[r²SCAN] SrMgAg4 (F-43m): mean Bader basin volume (Sr) = 18.9 Å³, mean Bader basin volume (Mg) = 11.8 Å³, mean Bader basin volume (Ag) = 24.6 Å³
[r²SCAN] Al₂Au₄SrZn (R3̄m, rhombohedral): mean Bader basin volume (Sr) = 19.6 Å³, mean Bader basin volume (Au) = 27.2 Å³, mean Bader basin volume (Zn) = 10.8 Å³, mean Bader basin volume (Al) = 9.4 Å³
[r²SCAN] Ag₅Al₂Ba (Immm, orthorhombic): mean Bader basin volume (Ba) = 27.2 Å³, mean Bader basin volume (Ag) = 24.0 Å³, mean Bader basin volume (Al) = 13.1 Å³
[r²SCAN] RbAcPtO3 (C2/m): mean Bader basin volume (Rb) = 24.9 Å³, mean Bader basin volume (Pt) = 19.8 Å³, mean Bader basin volume (Ac) = 21.4 Å³, mean Bader basin volume (O) = 13.9 Å³
[r²SCAN] ZrPtIn (P-62c): mean Bader basin volume (Zr) = 14.5 Å³, mean Bader basin volume (Pt) = 25.1 Å³, mean Bader basin volume (In) = 18.9 Å³
[r²SCAN] MnNi₄Pt (F4̄3m, cubic): mean Bader basin volume (Mn) = 10.6 Å³, mean Bader basin volume (Ni) = 10.7 Å³, mean Bader basin volume (Pt) = 18.4 Å³
[r²SCAN] Au₅Ga₂Sb₂ (P1̄, triclinic): mean Bader basin volume (Au) = 22.2 Å³, mean Bader basin volume (Ga) = 14.4 Å³, mean Bader basin volume (Sb) = 22.6 Å³
[r²SCAN] AuMg₁₁Y (C2/m, monoclinic): mean Bader basin volume (Y) = 22.5 Å³, mean Bader basin volume (Mg) = 14.2 Å³, mean Bader basin volume (Au) = 70.2 Å³
[r2SCAN+U+rVV10] K3NaCr2Cl9 (P-3m1): mean Bader basin volume (K) = 22.4 Å³, mean Bader basin volume (Na) = 8.0 Å³, mean Bader basin volume (Cr) = 9.9 Å³, mean Bader basin volume (Cl) = 30.2 Å³
[r²SCAN] Cd₂NaO₄Tl (I4/mmm, tetragonal): mean Bader basin volume (Na) = 7.5 Å³, mean Bader basin volume (Tl) = 15.6 Å³, mean Bader basin volume (Cd) = 14.3 Å³, mean Bader basin volume (O) = 13.2 Å³
[r²SCAN] Au₆La₂Sr (P6/mmm, hexagonal): mean Bader basin volume (Sr) = 18.2 Å³, mean Bader basin volume (La) = 21.8 Å³, mean Bader basin volume (Au) = 26.5 Å³
[r²SCAN] Ag₃AuSr₂ (Cm, monoclinic): mean Bader basin volume (Sr) = 20.0 Å³, mean Bader basin volume (Ag) = 26.8 Å³, mean Bader basin volume (Au) = 30.9 Å³
[r²SCAN] O₆OsRa₃ (I4/m, tetragonal): mean Bader basin volume (Ra) = 27.0 Å³, mean Bader basin volume (Os) = 10.1 Å³, mean Bader basin volume (O) = 14.5 Å³
[r²SCAN] Hf₂In₂Ir₃ (R3̄m, rhombohedral): mean Bader basin volume (Hf) = 12.8 Å³, mean Bader basin volume (Ir) = 22.8 Å³, mean Bader basin volume (In) = 18.9 Å³
[r2SCAN+U+rVV10] FeZrBr7 (Pc): mean Bader basin volume (Fe) = 12.5 Å³, mean Bader basin volume (Zr) = 13.2 Å³, mean Bader basin volume (Br) = 38.2 Å³
[r²SCAN] Mn₃Nb₂Pd (Ama2, orthorhombic): mean Bader basin volume (Nb) = 16.6 Å³, mean Bader basin volume (Mn) = 13.3 Å³, mean Bader basin volume (Pd) = 18.8 Å³
[r²SCAN] CeNiSn (P6₃/mmc, hexagonal): mean Bader basin volume (Ce) = 21.4 Å³, mean Bader basin volume (Ni) = 19.0 Å³, mean Bader basin volume (Sn) = 27.2 Å³
[r²SCAN] Fe₈Nb₃Rh (P3m1, trigonal): mean Bader basin volume (Nb) = 14.4 Å³, mean Bader basin volume (Fe) = 12.4 Å³, mean Bader basin volume (Rh) = 17.7 Å³
[r²SCAN] spinel Co₂FeS₄: mean Bader basin volume (Co) = 9.1 Å³, mean Bader basin volume (Fe) = 12.8 Å³, mean Bader basin volume (S) = 19.2 Å³
[r²SCAN] Cu₂PtTiZn (P2₁/m, monoclinic): mean Bader basin volume (Ti) = 9.6 Å³, mean Bader basin volume (Pt) = 20.2 Å³, mean Bader basin volume (Cu) = 12.9 Å³, mean Bader basin volume (Zn) = 12.2 Å³
[r²SCAN] ordered Ba₀.₇₅Sr₀.₂₅ (P6̄m2, hexagonal): mean Bader basin volume (Ba) = 60.3 Å³, mean Bader basin volume (Sr) = 60.6 Å³
[r2SCAN+rVV10] AlCl₄Cu (Pna2₁, orthorhombic): mean Bader basin volume (Cu) = 14.6 Å³, mean Bader basin volume (Al) = 4.6 Å³, mean Bader basin volume (Cl) = 30.4 Å³
[r²SCAN] TiPd6Cu (P4/mmm): mean Bader basin volume (Ti) = 9.4 Å³, mean Bader basin volume (Pd) = 15.8 Å³, mean Bader basin volume (Cu) = 11.5 Å³
[r²SCAN] Cu₂Zn₃Zr (P6₃/mmc, hexagonal): mean Bader basin volume (Zr) = 14.5 Å³, mean Bader basin volume (Cu) = 15.2 Å³, mean Bader basin volume (Zn) = 14.3 Å³
[r²SCAN] Cl₆CuLi₃ (Cmc2₁, orthorhombic): mean Bader basin volume (Li) = 3.8 Å³, mean Bader basin volume (Cu) = 13.4 Å³, mean Bader basin volume (Cl) = 32.0 Å³
[r²SCAN] GaPtTb (Pnma, orthorhombic): mean Bader basin volume (Tb) = 16.4 Å³, mean Bader basin volume (Pt) = 26.2 Å³, mean Bader basin volume (Ga) = 15.8 Å³
[r²SCAN] In2GaSn3 (C2/m): mean Bader basin volume (In) = 26.2 Å³, mean Bader basin volume (Ga) = 20.7 Å³, mean Bader basin volume (Sn) = 28.8 Å³
[r²SCAN] CaNbO₇Si₂ (C2, monoclinic): mean Bader basin volume (Ca) = 12.0 Å³, mean Bader basin volume (Nb) = 10.8 Å³, mean Bader basin volume (Si) = 2.8 Å³, mean Bader basin volume (O) = 15.0 Å³
[r²SCAN] ZrNiRu2B (P4/mmm): mean Bader basin volume (Zr) = 12.7 Å³, mean Bader basin volume (Ni) = 12.3 Å³, mean Bader basin volume (Ru) = 17.0 Å³, mean Bader basin volume (B) = 6.8 Å³
[r2SCAN+rVV10] Br₆RbScSn (P312, trigonal): mean Bader basin volume (Rb) = 29.4 Å³, mean Bader basin volume (Sc) = 10.5 Å³, mean Bader basin volume (Sn) = 23.4 Å³, mean Bader basin volume (Br) = 41.8 Å³
[r²SCAN] C15 LaRu₂ (Fd3̄m, cubic): mean Bader basin volume (La) = 19.4 Å³, mean Bader basin volume (Ru) = 18.7 Å³
[r2SCAN+U] F₁₁LaMo₂ (Ibam, orthorhombic): mean Bader basin volume (La) = 17.6 Å³, mean Bader basin volume (Mo) = 10.5 Å³, mean Bader basin volume (F) = 14.3 Å³